| Crystal | Space group | Case | Method | Result |
|---|---|---|---|---|
| Y3TaO7 | C222_1 | - | DFT (r2SCAN) | vib. entropy (50 K) 15 J/(mol K); vib. entropy (100 K) 57 J/(mol K); vib. entropy (200 K) 151 J/(mol K); vib. entropy (298 K) 229 J/(mol K); vib. entropy (600 K) 396 J/(mol K); vib. entropy (1000 K) 530 J/(mol K) |
| Y3CrGa3Ge2 | P-62m | - | DFT (r2SCAN) | formation energy relative to the convex hull 43 meV atom⁻¹; cohesive energy per atom 4.25 eV atom⁻¹; total DOS at the Fermi energy 0.21 per eV per atom; Sommerfeld parameter γ from the bare DOS at E_F 4.50 mJ/(mol K²); calculated density 6.23 g/cm³ |
| V4Ru5Ir | C2/m | - | DFT (r2SCAN) | formation energy relative to the convex hull 33 meV atom⁻¹; cohesive energy per atom 6.05 eV atom⁻¹; total DOS at the Fermi energy 0.65 per eV per atom; Sommerfeld parameter γ from the bare DOS at E_F 15.2 mJ/(mol K²); calculated density 11.07 g/cm³; formation energy per atom including spin-orbit coupling -0.321 eV atom⁻¹ |
| CaRhIn4 | Cmcm | - | DFT (r2SCAN) | formation energy relative to the convex hull 26 meV atom⁻¹; cohesive energy per atom 3.35 eV atom⁻¹; total DOS at the Fermi energy 0.42 per eV per atom; Sommerfeld parameter γ from the bare DOS at E_F 5.94 mJ/(mol K²); calculated density 7.18 g/cm³ |
| YMgAg2 | Fm-3m | - | DFT (r2SCAN) | formation energy relative to the convex hull 0.0 meV atom⁻¹; cohesive energy per atom 3.19 eV atom⁻¹; total DOS at the Fermi energy 0.65 per eV per atom; Sommerfeld parameter γ from the bare DOS at E_F 6.16 mJ/(mol K²); calculated density 6.47 g/cm³ |
| HfZr3Mo2Si4 | Amm2 | +1% biaxial strain in the (001) plane | PBEsol+DMFT | electronic specific heat coefficient 8.31 mJ/(mol K²) |
| CoNi5Ir2 | Pbam | - | DFT (r2SCAN) | formation energy relative to the convex hull 34 meV atom⁻¹; cohesive energy per atom 5.26 eV atom⁻¹; total DOS at the Fermi energy 1.00 per eV per atom; Sommerfeld parameter γ from the bare DOS at E_F 18.88 mJ/(mol K²); calculated density 13.08 g/cm³; formation energy per atom including spin-orbit coupling 0.011 eV atom⁻¹ |
| Y3Rh3Ga8 | Immm | - | DFT (r2SCAN) | vib. entropy (50 K) 46 J/(mol K); vib. entropy (100 K) 169 J/(mol K); vib. entropy (200 K) 365 J/(mol K); vib. entropy (298 K) 494 J/(mol K); vib. entropy (600 K) 732 J/(mol K); vib. entropy (1000 K) 910 J/(mol K) |